First-principles data

crystal, space group, functional, result
Lu2CN2O2, P-3m1, SevenNet-l3i5 (machine-learned potential), mean atomic volume 13.2 Å3/atom
YHPo, P-6m2, r²SCAN, "ab-plane hole mass 0.21 m_e; c-axis hole mass m_h,c 1.1 m_e"